Hf3Ir5 (Pbam)
functional: PBEsol
unit cell volume (16 atoms): 257.6 Å³
volume per atom: 16.10 Å³

CaMg2S3 (Immm)
functional: vdW-DF
unit-cell volume (Z = 2): 246.4 Å³
volume per atom: 20.53 Å³

SrIrSi (P4/nmm)
functional: HSE06
unit cell volume (Z = 2): 146.6 Å³

rock-salt aluminum nitride
functional: HSE06
volume of the unit cell (Z = 4): 65.51 Å³
volume per atom: 8.189 Å³

Zr4Zn3In (P4/mmm)
functional: BEEF-vdW
cell volume: 157.8 Å³
number of formula units Z: 1

rubidium dichloroiodide (P63/mmc)
functional: r²SCANh+SOC
volume of the unit cell (8 atoms): 374.6 Å³

ordered AgBS0.5Se1.5 (C2)
functional: HSE06
cell volume (16 atoms): 291.8 Å³

Ti3Pt (Cmcm)
functional: r2SCAN
unit cell volume (16 atoms): 270.2 Å³
volume per atom: 16.89 Å³

ScBN2 (R-3m)
functional: SevenNet-0 (machine-learned potential)
unit cell volume (hexagonal axes): 193.8 Å³
number of atoms in the cell: 24

Ti2MoMn2AlC4 (P-6m2)
functional: r2SCAN
volume of the unit cell (10 atoms): 106.5 Å³

Ta3NbHf2C6 (P3m1)
functional: HISS
unit cell volume: 136.2 Å³
number of formula units Z: 1

BaCa2LaNi (P4/mmm)
functional: HSE06
volume of the conventional unit cell (Z = 1): 189.3 Å³

TaPd4 (I4/m)
functional: PBEsol
unit-cell volume (Z = 2): 149.0 Å³
volume per atom: 14.90 Å³

SrMg5As4 (P-3m1)
functional: PBEsol
cell volume: 227.9 Å³
number of formula units Z: 1

BaCoO3 (R-3m)
functional: r2SCAN
unit cell volume (hexagonal axes): 564.3 Å³
number of atoms in the cell: 45

Sc3Co4Al (P4/mmm)
functional: r2SCAN
conventional cell volume: 115.8 Å³
number of atoms in the cell: 8

GeS (Cmcm)
functional: rev-vdW-DF2
volume of the conventional unit cell: 161.5 Å³
number of atoms in the cell: 8

potassium carbide (I41/acd)
functional: r2SCAN
cell volume: 842.2 Å³
number of formula units Z: 8
volume per atom: 26.32 Å³

AuInAsBr (P3m1)
functional: PBE+D3(BJ)
unit cell volume: 120.7 Å³
number of formula units Z: 1
volume per atom: 30.18 Å³

Au5Al (P4/mmm)
functional: EAM (force field)
volume of the unit cell (6 atoms): 104.0 Å³

delafossite AgCoO2 (R-3m)
functional: PBEsol
unit cell volume (hexagonal axes, Z = 3): 125.6 Å³

monoclinic HfO2 (P21/c)
functional: PET-OMat (a learned potential that was trained on PBE), at its own relaxed structure and not DFT's
cell volume V (12 atoms): 140.0 Å³

praseodymium(III) oxide (P-3m1)
functional: SevenNet-0 (machine-learned potential)
unit cell volume: 80.71 Å³
number of formula units Z: 1
volume per atom: 16.14 Å³

SO2 (P21)
functional: LDA
remark: doubtful: it relaxed to a cell whose proportions differ from the given one's by over 8%
volume of the unit cell (6 atoms): 89.63 Å³
volume per atom: 14.94 Å³